Simulation summary

crystal  space group  theory  result
HfO2 (hafnium oxide)  Pbca, #61  DFT-r2SCAN  Hf-projected ⟨ω_ph⟩ 168 cm-1; O-projected ⟨ω_ph⟩ 467 cm-1
Mg3Te2Se  Cc, #9  r²SCAN+rVV10  Mg-projected ⟨ω_ph⟩ 234 cm-1; Te-projected ⟨ω_ph⟩ 95 cm-1; Se-projected ⟨ω_ph⟩ 131 cm-1
Mg6MnVO8  P4/mmm, #123  r²SCAN+U  Mg-projected ⟨ω_ph⟩ 333 cm-1; Mn-projected ⟨ω_ph⟩ 221 cm-1; V-projected ⟨ω_ph⟩ 280 cm-1; O-projected ⟨ω_ph⟩ 431 cm-1